Calculated properties

r2SCAN gives Na3VOS3 in Cmc21 a Pugh's ratio B/G of 2.13, a longitudinal wave velocity of 4.63 km s⁻¹, a shear wave velocity of 2.49 km s⁻¹, an average sound velocity of 2.78 km s⁻¹, a characteristic Debye temperature Θ of 299 K and an amorphous limit of the lattice thermal conductivity of 0.70 W/mK.
r2SCAN predicts that La2Ni4Zn5 in Fmmm (remark: metallic, and in good metals electrons carry most of the heat) has a Pugh's ratio B/G of 2.68, a longitudinal wave velocity of 4.40 km s⁻¹, a shear wave velocity of 2.19 km s⁻¹, an average sound velocity of 2.46 km s⁻¹, a characteristic Debye temperature Θ of 286 K and an amorphous limit of the lattice thermal conductivity of 0.75 W/mK.
r2SCAN predicts that ordered Ba₀.₅Ca₀.₅F₂ in I4₁/amd, #141 has a Pugh's ratio B/G of 2.53, a longitudinal wave velocity of 5.09 km s⁻¹, a shear wave velocity of 2.59 km s⁻¹, an average sound velocity of 2.90 km s⁻¹, a characteristic Debye temperature Θ of 340 K and an amorphous limit of the lattice thermal conductivity of 0.88 W/mK.
r2SCAN gives MgRhBi in F-43m (remark: metallic, and in good metals electrons carry most of the heat) a Pugh's ratio B/G of 2.94, a longitudinal wave velocity of 3.92 km s⁻¹, a shear wave velocity of 1.89 km s⁻¹, an average sound velocity of 2.13 km s⁻¹, a characteristic Debye temperature Θ of 228 K and an amorphous limit of the lattice thermal conductivity of 0.56 W/mK.
r2SCAN gives MgNi4P3 in P4/mmm (remark: metallic, and in good metals electrons carry most of the heat) a Pugh's ratio B/G of 2.85, a longitudinal wave velocity of 6.42 km s⁻¹, a shear wave velocity of 3.14 km s⁻¹, an average sound velocity of 3.53 km s⁻¹, a characteristic Debye temperature Θ of 452 K and an amorphous limit of the lattice thermal conductivity of 1.3 W/mK.
r2SCAN+rVV10 gives Mn₂TaTe₆ in C2/m, #12 (remark: metallic, and in good metals electrons carry most of the heat) a Pugh's ratio B/G of 1.99, a longitudinal wave velocity of 2.78 km s⁻¹, a shear wave velocity of 1.53 km s⁻¹, an average sound velocity of 1.70 km s⁻¹, a characteristic Debye temperature Θ of 168 K and an amorphous limit of the lattice thermal conductivity of 0.36 W/mK.
r2SCAN+rVV10 predicts that C₁₂H₁₂F₃NO₃S in P1, #1 has a Pugh's ratio B/G of 2.38, a longitudinal wave velocity of 3.44 km s⁻¹, a shear wave velocity of 1.79 km s⁻¹, an average sound velocity of 2.00 km s⁻¹, a characteristic Debye temperature Θ of 283 K and an amorphous limit of the lattice thermal conductivity of 0.88 W/mK.
r2SCAN gives Sr₃Au₂Ge₄ in C2/m, #12 (remark: metallic, and in good metals electrons carry most of the heat) a Pugh's ratio B/G of 1.69, a longitudinal wave velocity of 3.90 km s⁻¹, a shear wave velocity of 2.24 km s⁻¹, an average sound velocity of 2.49 km s⁻¹, a characteristic Debye temperature Θ of 252 K and an amorphous limit of the lattice thermal conductivity of 0.54 W/mK.
r2SCAN gives TiV₂W₅ in I4/mmm, #139 (remark: metallic, and in good metals electrons carry most of the heat) a Pugh's ratio B/G of 3.78, a longitudinal wave velocity of 4.88 km s⁻¹, a shear wave velocity of 2.16 km s⁻¹, an average sound velocity of 2.44 km s⁻¹, a characteristic Debye temperature Θ of 293 K and an amorphous limit of the lattice thermal conductivity of 0.84 W/mK.
r2SCAN predicts that Mo₂Mn₃Co in R-3m, #166 (remark: metallic, and in good metals electrons carry most of the heat) has a Pugh's ratio B/G of 1.40, a longitudinal wave velocity of 6.07 km s⁻¹, a shear wave velocity of 3.68 km s⁻¹, an average sound velocity of 4.06 km s⁻¹, a characteristic Debye temperature Θ of 516 K and an amorphous limit of the lattice thermal conductivity of 1.4 W/mK.
r2SCAN gives Mo₂Ru₅AlB₂ in P4/mbm, #127 (remark: metallic, and in good metals electrons carry most of the heat) a Pugh's ratio B/G of 1.55, a longitudinal wave velocity of 7.36 km s⁻¹, a shear wave velocity of 4.33 km s⁻¹, an average sound velocity of 4.80 km s⁻¹, a characteristic Debye temperature Θ of 619 K and an amorphous limit of the lattice thermal conductivity of 1.7 W/mK.
r2SCAN predicts that DyCo3Ga2 in P6/mmm (remark: metallic, and in good metals electrons carry most of the heat) has a Pugh's ratio B/G of 2.23, a longitudinal wave velocity of 4.87 km s⁻¹, a shear wave velocity of 2.58 km s⁻¹, an average sound velocity of 2.88 km s⁻¹, a characteristic Debye temperature Θ of 350 K and an amorphous limit of the lattice thermal conductivity of 0.93 W/mK.
r2SCAN+U predicts that lead nickelate in R3c, #161 has a Pugh's ratio B/G of 2.19, a longitudinal wave velocity of 5.26 km s⁻¹, a shear wave velocity of 2.80 km s⁻¹, an average sound velocity of 3.13 km s⁻¹, a characteristic Debye temperature Θ of 409 K and an amorphous limit of the lattice thermal conductivity of 1.2 W/mK.
r2SCAN gives Zr3Pt2In3 in P-62m (remark: metallic, and in good metals electrons carry most of the heat) a Pugh's ratio B/G of 2.37, a longitudinal wave velocity of 4.44 km s⁻¹, a shear wave velocity of 2.30 km s⁻¹, an average sound velocity of 2.58 km s⁻¹, a characteristic Debye temperature Θ of 280 K and an amorphous limit of the lattice thermal conductivity of 0.67 W/mK.
r2SCAN predicts that alpha-strontium carbodiimide has a Pugh's ratio B/G of 3.29, a longitudinal wave velocity of 5.01 km s⁻¹, a shear wave velocity of 2.33 km s⁻¹, an average sound velocity of 2.62 km s⁻¹, a characteristic Debye temperature Θ of 306 K and an amorphous limit of the lattice thermal conductivity of 0.82 W/mK.
r2SCAN predicts that Sc₃Mg₃In₂ in Pm, #6 (remark: metallic, and in good metals electrons carry most of the heat) has a Pugh's ratio B/G of 2.10, a longitudinal wave velocity of 4.88 km s⁻¹, a shear wave velocity of 2.63 km s⁻¹, an average sound velocity of 2.94 km s⁻¹, a characteristic Debye temperature Θ of 311 K and an amorphous limit of the lattice thermal conductivity of 0.71 W/mK.
r2SCAN predicts that fcc niobium dihydride (remark: metallic, and in good metals electrons carry most of the heat) has a Pugh's ratio B/G of 2.27, a longitudinal wave velocity of 6.66 km s⁻¹, a shear wave velocity of 3.50 km s⁻¹, an average sound velocity of 3.92 km s⁻¹, a characteristic Debye temperature Θ of 587 K and an amorphous limit of the lattice thermal conductivity of 1.9 W/mK.
r2SCAN gives NiAs-type manganese(II) selenide a Pugh's ratio B/G of 2.10, a longitudinal wave velocity of 4.50 km s⁻¹, a shear wave velocity of 2.43 km s⁻¹, an average sound velocity of 2.71 km s⁻¹, a characteristic Debye temperature Θ of 299 K and an amorphous limit of the lattice thermal conductivity of 0.71 W/mK. In experiments on MnSe (cubic, Fm-3m), the Debye temperature is 360 K.
r2SCAN+U gives CrSn(PO₄)₂ in P2₁/m, #11 a Pugh's ratio B/G of 1.19, a longitudinal wave velocity of 4.72 km s⁻¹, a shear wave velocity of 2.97 km s⁻¹, an average sound velocity of 3.27 km s⁻¹, a characteristic Debye temperature Θ of 421 K and an amorphous limit of the lattice thermal conductivity of 1.1 W/mK.
r2SCAN gives Rb₃AuSn₄ in Pmmn, #59 a Pugh's ratio B/G of 1.96, a longitudinal wave velocity of 2.35 km s⁻¹, a shear wave velocity of 1.30 km s⁻¹, an average sound velocity of 1.45 km s⁻¹, a characteristic Debye temperature Θ of 126 K and an amorphous limit of the lattice thermal conductivity of 0.24 W/mK.
r2SCAN gives Zr₃Cu₅ in P4/mmm, #123 (remark: metallic, and in good metals electrons carry most of the heat) a Pugh's ratio B/G of 3.11, a longitudinal wave velocity of 4.95 km s⁻¹, a shear wave velocity of 2.35 km s⁻¹, an average sound velocity of 2.64 km s⁻¹, a characteristic Debye temperature Θ of 314 K and an amorphous limit of the lattice thermal conductivity of 0.85 W/mK.
r2SCAN gives Y2NbPd9 in P4/mmm (remark: metallic, and in good metals electrons carry most of the heat) a Pugh's ratio B/G of 2.10, a longitudinal wave velocity of 5.00 km s⁻¹, a shear wave velocity of 2.70 km s⁻¹, an average sound velocity of 3.01 km s⁻¹, a characteristic Debye temperature Θ of 352 K and an amorphous limit of the lattice thermal conductivity of 0.89 W/mK.
r2SCAN predicts that CaPdZn2Ge in Imm2 (remark: metallic, and in good metals electrons carry most of the heat) has a Pugh's ratio B/G of 3.51, a longitudinal wave velocity of 4.15 km s⁻¹, a shear wave velocity of 1.89 km s⁻¹, an average sound velocity of 2.13 km s⁻¹, a characteristic Debye temperature Θ of 239 K and an amorphous limit of the lattice thermal conductivity of 0.63 W/mK.
r2SCAN predicts that LiMo₂O₅(AsO₄) in Pmmn, #59 has a Pugh's ratio B/G of 2.51, a longitudinal wave velocity of 4.87 km s⁻¹, a shear wave velocity of 2.48 km s⁻¹, an average sound velocity of 2.78 km s⁻¹, a characteristic Debye temperature Θ of 343 K and an amorphous limit of the lattice thermal conductivity of 0.93 W/mK.
r2SCAN predicts that Tm2CoIn8 in P4/mmm (remark: metallic, and in good metals electrons carry most of the heat) has a Pugh's ratio B/G of 1.94, a longitudinal wave velocity of 3.59 km s⁻¹, a shear wave velocity of 1.99 km s⁻¹, an average sound velocity of 2.21 km s⁻¹, a characteristic Debye temperature Θ of 234 K and an amorphous limit of the lattice thermal conductivity of 0.53 W/mK.
r2SCAN predicts that NbNiGe₂ in P4/nmm, #129 (remark: metallic, and in good metals electrons carry most of the heat) has a Pugh's ratio B/G of 1.63, a longitudinal wave velocity of 6.00 km s⁻¹, a shear wave velocity of 3.49 km s⁻¹, an average sound velocity of 3.87 km s⁻¹, a characteristic Debye temperature Θ of 469 K and an amorphous limit of the lattice thermal conductivity of 1.2 W/mK.
r2SCAN gives Y₄GaPSe₂ in P2/m, #10 (remark: metallic, and in good metals electrons carry most of the heat) a Pugh's ratio B/G of 1.55, a longitudinal wave velocity of 5.12 km s⁻¹, a shear wave velocity of 3.02 km s⁻¹, an average sound velocity of 3.34 km s⁻¹, a characteristic Debye temperature Θ of 343 K and an amorphous limit of the lattice thermal conductivity of 0.74 W/mK.
r2SCAN gives CsGe in I4₁/acd, #142 a Pugh's ratio B/G of 1.85, a longitudinal wave velocity of 2.42 km s⁻¹, a shear wave velocity of 1.36 km s⁻¹, an average sound velocity of 1.51 km s⁻¹, a characteristic Debye temperature Θ of 133 K and an amorphous limit of the lattice thermal conductivity of 0.25 W/mK.
r2SCAN predicts that Nb2NiIr in P4/mmm (remark: metallic, and in good metals electrons carry most of the heat) has a Pugh's ratio B/G of 2.88, a longitudinal wave velocity of 5.36 km s⁻¹, a shear wave velocity of 2.61 km s⁻¹, an average sound velocity of 2.94 km s⁻¹, a characteristic Debye temperature Θ of 355 K and an amorphous limit of the lattice thermal conductivity of 0.97 W/mK.
r2SCAN gives Ba₄RhTi₃O₁₂ in P3m1, #156 (remark: metallic, and in good metals electrons carry most of the heat) a Pugh's ratio B/G of 1.82, a longitudinal wave velocity of 6.11 km s⁻¹, a shear wave velocity of 3.44 km s⁻¹, an average sound velocity of 3.83 km s⁻¹, a characteristic Debye temperature Θ of 482 K and an amorphous limit of the lattice thermal conductivity of 1.3 W/mK.
r2SCAN gives Ba₃MgRu₂O₉ in P-3m1, #164 a Pugh's ratio B/G of 1.66, a longitudinal wave velocity of 6.27 km s⁻¹, a shear wave velocity of 3.63 km s⁻¹, an average sound velocity of 4.02 km s⁻¹, a characteristic Debye temperature Θ of 509 K and an amorphous limit of the lattice thermal conductivity of 1.4 W/mK.
r2SCAN gives Ca2Ru3B5 in C2 (remark: metallic, and in good metals electrons carry most of the heat) a Pugh's ratio B/G of 2.34, a longitudinal wave velocity of 6.66 km s⁻¹, a shear wave velocity of 3.48 km s⁻¹, an average sound velocity of 3.89 km s⁻¹, a characteristic Debye temperature Θ of 483 K and an amorphous limit of the lattice thermal conductivity of 1.3 W/mK.